r²SCAN+rVV10 gives Au2SnTe3 (space group Imm2) an interband ε2 (3 eV) of 11 and an interband ε2 (5 eV) of 6.8. r²SCAN gives CuAg2In4 (space group C2/m, no. 12) an interband ε2 (3 eV) of 6.2 and an interband ε2 (5 eV) of 2.7.